Calculated properties

According to r2SCAN+U, orthorhombic YCo2CmO6 in Pmc21 has a mean Bader basin volume (Y) of 11.7 Å³, a mean Bader basin volume (Co) of 7.2 Å³, a mean Bader basin volume (Cm) of 15.5 Å³ and a mean Bader basin volume (O) of 10.8 Å³.
At the r²SCAN level, rhombohedral La3Pt8Sb in R3m shows a mean Bader basin volume (La) of 19.6 Å³, a mean Bader basin volume (Pt) of 20.1 Å³ and a mean Bader basin volume (Sb) of 22.7 Å³.
According to r²SCAN, tetragonal BaLaZn2 in P4/mmm has a mean Bader basin volume (Ba) of 30.8 Å³, a mean Bader basin volume (La) of 26.2 Å³ and a mean Bader basin volume (Zn) of 31.3 Å³.
According to r2SCAN+rVV10, triclinic RbSbSeS in P-1 has a mean Bader basin volume (Rb) of 28.9 Å³, a mean Bader basin volume (Sb) of 30.0 Å³, a mean Bader basin volume (Se) of 39.3 Å³ and a mean Bader basin volume (S) of 34.7 Å³.
At the r²SCAN level, orthorhombic Cu2MgO3 in Pmmn shows a mean Bader basin volume (Cu) of 9.7 Å³, a mean Bader basin volume (Mg) of 4.6 Å³ and a mean Bader basin volume (O) of 11.9 Å³.
At the r²SCAN level, cubic Mn22NiC6 in Fm-3m shows a mean Bader basin volume (Mn) of 10.7 Å³, a mean Bader basin volume (Ni) of 12.0 Å³ and a mean Bader basin volume (C) of 9.7 Å³.
According to r²SCAN, monoclinic La2Pd2Al in C2/c has a mean Bader basin volume (La) of 23.4 Å³, a mean Bader basin volume (Pd) of 25.3 Å³ and a mean Bader basin volume (Al) of 18.8 Å³.
At the r²SCAN level, hexagonal RbPbIO6 in P6322 shows a mean Bader basin volume (Rb) of 27.4 Å³, a mean Bader basin volume (Pb) of 14.7 Å³, a mean Bader basin volume (I) of 8.7 Å³ and a mean Bader basin volume (O) of 16.8 Å³.
According to r²SCAN, hexagonal Ti5CuGa3 in P63/mcm has a mean Bader basin volume (Ti) of 12.0 Å³, a mean Bader basin volume (Cu) of 16.1 Å³ and a mean Bader basin volume (Ga) of 21.4 Å³.
According to r²SCAN, orthorhombic Ca7Al3N2 in Cmmm has a mean Bader basin volume (Ca) of 15.3 Å³, a mean Bader basin volume (Al) of 45.9 Å³ and a mean Bader basin volume (N) of 20.5 Å³.
At the r²SCAN level, SrRhAl4 in Pmma shows a mean Bader basin volume (Sr) of 19.3 Å³, a mean Bader basin volume (Rh) of 37.4 Å³ and a mean Bader basin volume (Al) of 15.5 Å³.
According to r²SCAN, tetragonal LaNiRhGa2 in P4/nmm has a mean Bader basin volume (La) of 21.3 Å³, a mean Bader basin volume (Ni) of 15.6 Å³, a mean Bader basin volume (Rh) of 22.5 Å³ and a mean Bader basin volume (Ga) of 15.8 Å³.